DFT results

double perovskite Ba2ScSbO6 by r2SCAN, quasi-harmonic to first order => αV/3 at room temperature (r2SCAN) 8.7 10⁻⁶/K, r²SCAN mean coefficient of linear thermal expansion (CLTE) between 300 and 1000 K 9.9 10⁻⁶/K, r2SCAN Grüneisen parameter γ at room temperature 1.62, constant-volume thermal pressure coefficient at room temperature from the r2SCAN functional 3.90 MPa/K
MgZr2O5 (#63) by r2SCAN, quasi-harmonic to first order => αV/3 at room temperature (r2SCAN) 5.9 10⁻⁶/K, r²SCAN mean coefficient of linear thermal expansion (CLTE) between 300 and 1000 K 7.3 10⁻⁶/K, r2SCAN Grüneisen parameter γ at room temperature 1.14, constant-volume thermal pressure coefficient at room temperature from the r2SCAN functional 2.66 MPa/K, axial thermal expansivity along a at room temperature from r²SCAN 4.4 10⁻⁶/K, r2SCAN lattice thermal expansion coefficient (1/b)(db/dT) at room temperature 4.9 10⁻⁶/K
In7Te10 (R32) by r2SCAN+rVV10, quasi-harmonic to first order => αV/3 at room temperature (r2SCAN) 8.5 10⁻⁶/K, r²SCAN mean coefficient of linear thermal expansion (CLTE) between 300 and 1000 K 8.7 10⁻⁶/K, r2SCAN Grüneisen parameter γ at room temperature 0.45, constant-volume thermal pressure coefficient at room temperature from the r2SCAN functional 0.50 MPa/K